Simulation summary

1. ZnHfN2 (I41/amd): r²SCAN shear modulus 102 GPa, Young's modulus 261 GPa, Poisson ratio 0.27, density 9.95 g/cm³, hydrostatic bulk modulus 161 GPa, universal anisotropy index 1.7
2. Ga₂Pd₆Sb (P-62m): r²SCAN shear modulus 30.5 GPa, Young's modulus 85.2 GPa, Poisson ratio 0.40, density 10.5 g/cm³, hydrostatic bulk modulus 124 GPa, universal anisotropy index 5.8
3. F₆ScY (Fm-3m): r²SCAN shear modulus 36 GPa, Young's modulus 94 GPa
4. CuLa₂N₂ (I4/mmm): r²SCAN shear modulus 60.2 GPa, Young's modulus 153 GPa, Poisson ratio 0.27, density 7.06 g/cm³, hydrostatic bulk modulus 111 GPa, universal anisotropy index 0.29
5. Pd9Sn2Te (P4/mmm): r²SCAN shear modulus 44.6 GPa, Young's modulus 122 GPa, Poisson ratio 0.37, density 11.2 g/cm³, hydrostatic bulk modulus 156 GPa, universal anisotropy index 0.14
6. MnS₃Sr₂ (Pnma): r²SCAN shear modulus 29.6 GPa, Young's modulus 74.5 GPa, Poisson ratio 0.26, density 3.75 g/cm³, hydrostatic bulk modulus 51.0 GPa, universal anisotropy index 0.15
7. Al₃Co₂Pd₃Zn (I4mm): r²SCAN shear modulus 61 GPa, Young's modulus 162 GPa
8. Ca3Sn2O7 (Cmc21): r²SCAN shear modulus 71.0 GPa, Young's modulus 183 GPa, Poisson ratio 0.29, density 4.99 g/cm³, hydrostatic bulk modulus 147 GPa, universal anisotropy index 0.04
9. Ti2GaN (P63/mmc): r²SCAN shear modulus 121 GPa, Young's modulus 294 GPa
10. HgP₂ (Pna2₁): r²SCAN shear modulus 32.7 GPa, Young's modulus 83.5 GPa, Poisson ratio 0.28, density 6.30 g/cm³, hydrostatic bulk modulus 62.2 GPa, universal anisotropy index 0.28
11. Al₂CaP₄Sr₂ (C2/m): r²SCAN shear modulus 31.7 GPa, Young's modulus 79.2 GPa, Poisson ratio 0.25, density 3.10 g/cm³, hydrostatic bulk modulus 51.8 GPa, universal anisotropy index 0.71
12. Nb₅S₄ (I4/m): r²SCAN shear modulus 65.6 GPa, Young's modulus 171 GPa, Poisson ratio 0.30, density 6.33 g/cm³, hydrostatic bulk modulus 143 GPa, universal anisotropy index 1.7